First-principles data

With PET-OMat-S (machine-learned potential), we obtain for NiCuSn2 (space group P-6m2) a unit cell volume (8 atoms) of 146.4 Å³.

With PET-OMAD-S (machine-learned potential), we obtain for K3NaH4 (space group Pm-3m) a unit cell volume of 161.5 Å³ and a number of formula units Z of 1.

Calculations on MgNi2Sb (space group Fm-3m) with PET-MAD-S 1.6 (machine-learned potential) yield a unit cell volume of 228.3 Å³ and a number of formula units Z of 4.

With DFT (LDA), we obtain for Al6Se7 (space group P21/m) a unit cell volume of 527.2 Å³ and a number of atoms in the cell of 26.

With rev-vdW-DF2, we obtain for rock-salt CdTe (remark: doubtful) a unit cell volume of 224.3 Å³ and a number of atoms in the cell of 8.

Calculations on Sm2Mn3Sb4S12 (space group C2/m) with PBE+D3 (remark: D3 may have made this false) yield a unit cell volume (Z = 2) of 871.5 Å³.

With DFT-r2SCAN, we obtain for double perovskite Ba2YSbO6 (space group Fm-3m) a unit cell volume of 601.2 Å³, a number of atoms in the cell of 40 and a volume per atom of 15.03 Å³.

Calculations on AcAlTe2 (space group P21/m) with DFT-r2SCAN yield a unit cell volume of 254.4 Å³, a number of formula units Z of 2 and a volume per atom of 31.80 Å³.

With r²SCAN+U+rVV10, we obtain for Li11Mn2Br2Cl13 (space group Immm) a unit cell volume of 1052 Å³ and a number of formula units Z of 2.

Calculations on La2YAlO6 (space group P21) with DFT-r2SCAN yield a unit cell volume of 299.0 Å³ and a number of atoms in the cell of 20.

With DFT (LDA), we obtain for SnGeO2 (space group Cm) a unit cell volume of 247.2 Å³, a number of formula units Z of 4 and a volume per atom of 15.45 Å³.

With CHGNet 0.3.0 (machine-learned potential), we obtain for AgGe2Te3 (space group C2/c) a unit cell volume (Z = 4) of 638.4 Å³ and a volume per atom of 26.60 Å³.

Calculations on RbKI (space group R3m) with vdW-DF-cx yield a unit cell volume (hexagonal axes, 9 atoms) of 540.1 Å³.

With DFT-r2SCAN, we obtain for La2ZnGa (space group P4/mmm) a unit cell volume (4 atoms) of 106.9 Å³.

Calculations on W3Mo (space group P4/nmm) with DFT-r2SCAN yield a unit cell volume of 126.7 Å³ and a number of formula units Z of 2.

With DFT-r2SCAN, we obtain for MnIrSi (space group Pnma) a unit cell volume of 170.6 Å³ and a number of atoms in the cell of 12.

With DFT-r2SCAN, we obtain for Ca2Au6Ge3 (space group P-62m) a unit cell volume of 227.8 Å³ and a number of atoms in the cell of 11.

Calculations on PtIn7 (space group Fm-3m) with DFT-r2SCAN yield a unit cell volume (32 atoms) of 745.6 Å³.

Calculations on NaAg2PS4 (space group I-4) with DFT (LDA) yield a unit cell volume of 338.3 Å³, a number of atoms in the cell of 16 and a volume per atom of 21.14 Å³.

With DFT-r2SCAN, we obtain for Ti6Al2N (space group P-3m1) a unit cell volume of 136.0 Å³ and a number of formula units Z of 1.

Calculations on Ba3La4O9 (space group R3) with PBEsol+D3 yield a unit cell volume (hexagonal axes) of 918.8 Å³ and a number of atoms in the cell of 48.

Calculations on Pb4Te3S (space group Pm-3m) with DFT-PBE yield a unit cell volume of 270.8 Å³, a number of atoms in the cell of 8 and a volume per atom of 33.85 Å³.

Calculations on Sc (space group Fm-3m) with PBE+SOC yield a unit cell volume (4 atoms) of 98.80 Å³.

Calculations on YTiF6 (space group Fm-3m) with r²SCAN+rVV10 yield a unit cell volume (32 atoms) of 563.8 Å³ and a volume per atom of 17.62 Å³.